Computed values

Sc5RhZn4 [P4/mmm] was studied in DFT (r2SCAN), where its width of the hyperbolic region equals 0.00 eV and its average interband ε₂ between 800 and 2500 nm equals 12.
Ti6ZnAs2 [P-62m] was studied in DFT (r2SCAN), where its width of the hyperbolic region equals 0.00 eV and its average interband ε₂ between 800 and 2500 nm equals 32.